With DFT (r2SCAN), we obtain for the 193Ir Mössbauer spectrum of GaIrRuHf [#216] an isomer shift against Ir metal (Ir) of -0.17 mm/s and a quadrupole splitting (Ir) of 0.00 mm/s.

With DFT (r2SCAN), we obtain for the 193Ir Mössbauer spectrum of IrTa$_8$ [#139] an isomer shift against Ir metal (Ir) of 1.19 mm/s.

Calculations on the 193Ir Mössbauer spectrum of AuIrMg$_2$ [#139] with DFT (r2SCAN) yield an isomer shift against Ir metal (Ir) of -0.09 mm/s.

With DFT (r2SCAN), we obtain for the 193Ir Mössbauer spectrum of IrFe$_{14}$Ge [#65] an isomer shift against Ir metal (Ir) of 0.93 mm/s.

With DFT (r2SCAN), we obtain for the 193Ir Mössbauer spectrum of BaIr2Sn2 [I4/mmm] an isomer shift against Ir metal (Ir) of -1.00 mm/s.

With DFT (r2SCAN), we obtain for the 193Ir Mössbauer spectrum of Zr3Fe2Ir [P4/mmm] an isomer shift against Ir metal (Ir) of 1.47 mm/s.

With DFT (r2SCAN), we obtain for the 193Ir Mössbauer spectrum of Sn$_4$IrMg [#140] an isomer shift against Ir metal (Ir) of -0.95 mm/s.

With DFT (r2SCAN), we obtain for the 193Ir Mössbauer spectrum of IrY$_3$Sr [#11] an isomer shift against Ir metal (Ir) of 2.67 mm/s.

With DFT (r2SCAN), we obtain for the 193Ir Mössbauer spectrum of Fe6NiIr [Cmmm] an isomer shift against Ir metal (Ir) of 1.04 mm/s.

Calculations on the 193Ir Mössbauer spectrum of IrGdGe$_2$ [#71] with DFT (r2SCAN) yield an isomer shift against Ir metal (Ir) of 0.17 mm/s.

Calculations on the 193Ir Mössbauer spectrum of ZnCuIr$_2$ [#12] with DFT (r2SCAN) yield an isomer shift against Ir metal (Ir) of 0.01 mm/s.

Calculations on the 193Ir Mössbauer spectrum of IrFeTiHf [#216] with DFT (r2SCAN) yield an isomer shift against Ir metal (Ir) of 2.21 mm/s and a quadrupole splitting (Ir) of 0.00 mm/s.